DFT results

[HSE06] AuCrS2 (P2/c) (remark: not the ground state): E_f = -0.71 eV/atom
[PET-MAD-S 1.6 (machine-learned potential)] InYAl (P-62m): E_f = -0.49 eV/atom
[GAM] MgLa2SiSe6 (R-3): E_f = -0.87 eV/atom
[r2SCAN] Sr2Ag2F7 (C2/m): E_f = -2.73 eV/atom
[r2SCAN] CoPd3As2 (Ibam): E_f = -0.29 eV/atom
[r2SCAN] YTi2CoIr (I4mm): E_f = -0.56 eV/atom
[r2SCAN] NaThO(AsO4) (C2/c): E_f = -2.54 eV/atom
[r²SCAN+rVV10] La6Ge3I5 (C2/m): E_f = -1.45 eV/atom